Crystal; Space group; Theory; Result
KDyTe2; R-3m; DFT (r2SCAN); cell volume (hexagonal axes, Z = 3) 430.9 Å³
tetragonal Pb5S2Se3; I4/mmm; MACE-MPA-0 (machine-learned potential); "cell volume 581.8 Å³; number of formula units Z 2"
rhombohedral PbLa2SnO6; R3; HSEsol+SOC; "conventional cell volume (hexagonal axes) 476.3 Å³; number of formula units Z 3"
trigonal Zn3Se2Te; P-3m1; DFT (r2SCAN); "unit cell volume (Z = 1) 122.0 Å³; volume per atom 20.34 Å³"
monoclinic LaNb2O6; C2/m; DFT (r2SCAN); "unit-cell volume 256.3 Å³; number of formula units Z 2; volume per atom 14.24 Å³"
LiBiMnO4; Imma; PBE+U; cell volume V (28 atoms) 384.7 Å³
h-BN-type MgO; -; SevenNet-l3i5 (machine-learned potential); "unit cell volume 45.51 Å³; number of atoms in the cell 4"
KLaAg2Sb2; P-3m1; r2SCAN+rVV10; conventional cell volume (6 atoms) 172.9 Å³